First-principles data

crystal, symmetry, system, method, remark, result, expt.
AgYBaTe₃, Cmcm, -, r2SCAN+rVV10, -, mean phonon frequency (Ag) 84 cm-1; mean phonon frequency (Ba) 75 cm-1; mean phonon frequency (Y) 122 cm-1; mean phonon frequency (Te) 99 cm-1, -
ScTlSb₂O₈, Cmmm, -, r2SCAN, -, hole mass (along a) 1.4 m_e; hole mass (along c) 2.4 m_e; hole mass (along b) 2.5 m_e, -
In₂Co, P4/mmm, non-spin-polarized, r2SCAN, -, density 8.33 g/cm³; cohesive energy 3.12 eV/atom; states at Fermi level 0.621 per eV per atom, "In2Co (CuMg2 type, Fddd): density = 8.68 g/cm³"
Y₂SrSe₂S₂, P2, 2/2 superlattice, MS2, -, mean electron effective mass 0.47 m_e, -
ZnSnSe₂, R3m, 1 GPa, r2SCAN+D3(BJ), -, lowest optical phonon at the zone centre (negative if imaginary) 38.36 cm⁻¹, -
CoPS, Pmn2₁, under uniaxial strain of -2% in the [100] direction, HSE06, -, longest distance from P to its first shell of neighbours 2.221 Å; mean transverse strain 0.441 %, -
ScGa3C3, P63/mmc, -, HSE12s, -, calculated band gap 1.12 eV, -
(C₂H₆OS)(CHBr₃), Cc, -, r2SCAN+rVV10, -, energy above hull 209 meV/atom; cohesive energy 3.51 eV/atom; density 2.57 g/cm³, -
SrSi7P10, P1, "P vacancy, site 1a at 0.55 0.16 0.91", DD-RSH-CAM, -, transition level above valence band (+1/0) 0.86 eV; transition level below conduction band (+1/0) 0.50 eV; transition level above valence band (0/-1) 1.12 eV; transition level below conduction band (0/-1) 0.24 eV, -
NbCoCa₂O₆, P2₁/c, -, r2SCAN+U, -, hole mass (at 3° from c) 4.4 m_e; hole mass (along b) 4.5 m_e; hole mass (at 3° from the normal to the bc plane) 5.2 m_e, -
AlCd₂NaTe₄, I4̄2m, -, r2SCAN, without LO-TO splitting, highest zone-center phonon frequency 308 cm-1, -
La₂SiBC, P2₁/m, -, r2SCAN, -, formation energy -0.56 eV/atom, -